| Formula | Space group | System | Functional | Remark | Result | experiment |
|---|---|---|---|---|---|---|
| ordered Hf<sub>0.5</sub>Zr<sub>0.5</sub>O<sub>2</sub> | I-4m2 | temperature: 300 | Boltzmann equation in r²SCAN | - | mean κ<sub>lat</sub> at T = 300 K obtained by solving the phonon Boltzmann equation with r2SCAN force constants 13.89 W/(m·K); minimum over directions of the r2SCAN lattice thermal conductivity (LTC) at 300 K 6.89 W/(m·K); κ<sub>L</sub>,max/κ<sub>L</sub>,min (r2SCAN, 300 K) 2.5; mean relative phonon linewidth at 300 K (r2SCAN) 1.7 %; fraction of the phonon thermal conductivity carried by interband tunneling at 300 K (r2SCAN BTE) 2.01 % | - |
| NaMoTl<sub>2</sub>F<sub>6</sub> | Fm-3m | +2% biaxial strain parallel to (111), zero out-of-plane strain | PBEsol+DMFT | - | calculated band-gap energy 3.06 eV | - |
| SrGeN<sub>2</sub> | I-42d | - | r2SCAN | - | maximum longitudinal piezoelectric coefficient e<sub>33</sub>* 1.14 C/m²; largest longitudinal piezoelectric charge coefficient 12.2 pC/N; maximum shear piezoelectric coefficient d 51.3 pC/N; absolute value of the hydrostatic piezoelectric charge coefficient 0.0 pC/N; max. longitudinal piezo voltage constant g 78.4 mV m/N; highest thickness coupling coefficient k_t² 4.8 % | - |
| RbFe(SO<sub>4</sub>)<sub>2</sub> | C2/m | - | r²SCAN+U | - | m<sub>e</sub>*[100] 15 m₀; m<sub>e</sub>* along b 36 m₀ | - |
| La<sub>4</sub>ZnIn<sub>3</sub> | P4/mmm | - | r2SCAN | - | elastic constant C<sub>11</sub> 67.8 GPa; elastic constant C<sub>12</sub> 37.1 GPa; elastic constant C<sub>13</sub> 43.5 GPa; elastic constant C<sub>33</sub> 65.5 GPa; elastic constant C<sub>44</sub> 38.1 GPa; elastic constant C<sub>66</sub> 36.7 GPa | - |
| NaCaDyF<sub>6</sub> | P3 | - | r2SCAN | - | V<sub>zz</sub>(Na) 1.52 ×10²¹ V/m²; η of the EFG at Na 0.00; magnitude of C<sub>Q</sub>(Na) 3.82 MHz; highest zero-field quadrupole resonance frequency of the Na nuclei 1.91 MHz; V<sub>zz</sub>(Ca) -0.38 ×10²¹ V/m²; η of the EFG at Ca 0.00 | - |
| TlPbVCl<sub>6</sub> | P312 | - | r²SCAN+U+rVV10 | - | saturation magnetization 0.086 T | - |
| VCuAl | P4/nmm | - | WC | - | density of states within about 0.2 eV of the Fermi energy 0.507 states/eV per atom | - |
| HfPtGe | Pnma | - | HSE06 | - | calculated E<sub>g</sub>^SOC 0.00 eV | - |
| CsErSiS4 | P212121 | at 300 K | r²SCAN+rVV10 | - | median free path ℓ of the phonons that carry heat 12 nm; v<sub>median</sub> of heat-carrying phonons 1.6 km/s; median τ<sub>ph</sub> (heat carriers) 8.5 ps | - |
| Na2Ag2CdCl6 | C2/m | - | r²SCAN shifted to the HSE06 gap | - | n(589 nm) at 15° from the a axis 1.83; b-axis refractive index at 589 nm 1.84; n (λ = 589 nm, E at 34° to c) 1.84 | - |
| Sr<sub>2</sub>Ca<sub>2</sub>Ru<sub>4</sub>SiGe<sub>3</sub> | I4mm | - | PBEsol | - | compression modulus 58 GPa | - |
| Rh<sub>2</sub>ZnIn | P4/mmm | under biaxial strain of -1% in the (110) plane | r2SCAN | - | frequency of the lowest Γ-point optical mode (negative values denote imaginary frequencies) 129.7 cm⁻¹ | - |
| Cs<sub>4</sub>TlAg<sub>3</sub>F<sub>12</sub> | Im-3m | - | r2SCAN | - | DOS(E<sub>F</sub>) (with SOC) 0.15 per eV per atom | - |
| W5Mo3 | R32 | (10-10) surface, 8.2 Å film | PBEsol | - | E<sub>surf</sub> 3.68 J/m² | - |
| Li<sub>4</sub>MgGe | P-3m1 | - | r2SCAN | - | formation enthalpy -0.23 eV/atom | - |
| cobalt(II) chromite spinel | - | - | r²SCAN+rVV10 | - | formation enthalpy -2.17 eV/atom | formation enthalpy = -2.1284 eV/atom (298.15 K) |
| Zr<sub>3</sub>RhPd<sub>2</sub>Zn<sub>3</sub> | P-62m | - | r2SCAN | - | interband part of Im ε(ω) at a photon energy of 0.5 eV 116; interband part of Im ε(ω) at a photon energy of 0.75 eV 42; interband part of Im ε(ω) at a photon energy of 1 eV 36; interband part of Im ε(ω) at a photon energy of 1.25 eV 21; interband part of Im ε(ω) at a photon energy of 1.5 eV 13; interband part of Im ε(ω) at a photon energy of 2 eV 21 | - |
| yttrium titanium tantalum oxide (YTiTaO<sub>6</sub>) | P2<sub>1</sub>/c | - | r2SCAN | - | elastic constant C<sub>46</sub> -0.6 GPa | - |
| K<sub>2</sub>In<sub>3</sub>Cl<sub>8</sub> | C2/m | - | r²SCAN+rVV10 | - | real part of the dielectric function at 633 nm 3.8; ε<sub>2</sub> at 633 nm 0.03 | - |
| FeTi3S6 | P-31c | (0001) surface, ending in half a plane of Ti over 3 S | r2SCAN | - | E<sub>surf</sub> 0.76 J/m² | - |
| CuGa(Te<sub>1−x</sub>Se<sub>x</sub>)<sub>2</sub> (x = 0.25) | I-42d | random solid solution | HSE06 | - | calculated E<sub>g</sub>^SOC 1.05 eV; calculated band gap bowing parameter 1.10 eV | - |
| NbV<sub>2</sub>B<sub>4</sub> | Immm | - | r2SCAN | - | calculated band-gap energy 0.00 eV | - |
| manganese silicon telluride (Mn<sub>3</sub>Si<sub>2</sub>Te<sub>6</sub>) | P-31c | at p = 6 GPa | r2SCAN | not the ground state | calculated band-gap energy 0.00 eV | - |
| Ba<sub>2</sub>PrSbO<sub>6</sub> | Fm-3m | holes in the valence band | HSE06 | - | Seebeck coefficient (1e+18 cm⁻³ doping, 300 K) 757 μV K⁻¹; Seebeck coefficient (1e+19 cm⁻³ doping, 300 K) 559 μV K⁻¹; Seebeck coefficient (1e+20 cm⁻³ doping, 300 K) 361 μV K⁻¹; Seebeck coefficient (1e+21 cm⁻³ doping, 300 K) 173 μV K⁻¹ | - |
| ZnS2 | Pa-3 | neutral Zn vacancy, Zn-rich | r2SCAN | - | formation energy before geometry optimization 2.65 eV; total moment difference (final − initial) 0.0 Bohr magnetons | - |
| LuCuO3 | Pnma | - | r2SCAN | - | elastic constant C<sub>11</sub> 183 GPa; elastic constant C<sub>12</sub> 155 GPa; elastic constant C<sub>13</sub> 81.0 GPa; elastic constant C<sub>22</sub> 331 GPa; elastic constant C<sub>23</sub> 110 GPa; elastic constant C<sub>33</sub> 239 GPa | - |
| Hf<sub>2</sub>TaPt<sub>9</sub> | P4/mmm | neutral vacancy on the Pt sublattice (site 2 of 4), 24-atom supercell | PBEsol | - | density of states within about 0.4 eV of the Fermi energy 0.602 states/eV per atom | - |
| ordered Cd<sub>0.2</sub>Zn<sub>0.8</sub>O | Immm | - | r2SCAN | - | distance from cadmium to the furthest atom in its first coordination sphere 2.322 Å | - |
| Fm-3m titanium carbide (100)/I4/mmm NbGa<sub>3</sub>(001) junction | - | - | r²SCAN+rVV10 | - | separation work 2.13 J/m²; minimum interfacial distance 2.06 Å; contact potential across the interface 0.22 eV | - |
| CdInAsS | R3m | C atom occupying an As lattice site, at the chemical potential limit most favorable to the defect | r²SCAN+rVV10 with HSE06 band edges | - | energy of formation for net charge 0 with the electron chemical potential at the VBM 3.05 eV; energy of formation for net charge -1 with the electron chemical potential at the VBM 3.08 eV | - |
| Rh4CuIn3 | P4/mmm | - | r2SCAN | - | average Rh Bader charge -0.58 e; average Cu Bader charge 0.18 e; average In Bader charge 0.71 e | - |